First-principles data

Q: What does r²SCAN+rVV10 give for C8H20Br2CoO6 in P-1?
A: The mean Co spin moment together with the spin it induces in its surroundings is 3 μ_B.

Q: What does r²SCAN+U+rVV10 give for Co1 O4 Te1 in P2/m?
A: The mean Co spin moment together with the spin it induces in its surroundings is 3 μ_B.

Q: What does r²SCAN+rVV10 give for Cs2 Mn1 Se4 Si1 in Fddd?
A: The mean Mn spin moment together with the spin it induces in its surroundings is 5 μ_B.

Task: estimate the r²SCAN+U result for Br4 Eu1 Pb1 in R-3m.
Answer: mean Eu spin moment together with the spin it induces in its surroundings 6.97 μ_B

Task: estimate the DFT (r2SCAN) result for Co2 Sn1 Zr2 in Cmmm (remark: With all its spins parallel, the crystal lies 22 meV per spin above this order in r2SCAN, which is far more than in the model. So its spins don't follow the model, and none of these values can be relied on).
Answer: mean Co spin moment together with the spin it induces in its surroundings 0.86 μ_B

Task: estimate the r²SCAN+U+rVV10 result for Cl6 K1 Mo1 in C2/c.
Answer: mean Mo spin moment together with the spin it induces in its surroundings 1 μ_B

Task: estimate the DFT (r2SCAN) result for Cr1 Ru3 in Imm2.
Answer: mean Cr spin moment together with the spin it induces in its surroundings 1.58 μ_B

Task: estimate the r²SCAN+U result for Mn1 O6 Sb1 Sr2 in I4/m.
Answer: mean Mn spin moment together with the spin it induces in its surroundings 4 μ_B

Task: estimate the r²SCAN+rVV10 result for C5H5Cl2CuNO in P2_1/c.
Answer: mean Cu spin moment together with the spin it induces in its surroundings 1 μ_B

Q: What does r²SCAN+rVV10 give for Cl4 F2 Nb1 Rb2 in C2/m?
A: The mean Nb spin moment together with the spin it induces in its surroundings is 1 μ_B.

Q: What does DFT (r2SCAN) give for Rb3Cd2PdF9 in P-3m1?
A: The mean Pd spin moment together with the spin it induces in its surroundings is 2 μ_B.

Task: estimate the r²SCAN+U+rVV10 result for Cl6 Ir1 Ni1 Tl1 in P312.
Answer: mean Ni spin moment together with the spin it induces in its surroundings 2 μ_B